According to PBEsol, Fe3Pd4Co (I4/mmm) has a conventional cell volume of 209.3 Å³ and a number of atoms in the cell of 16.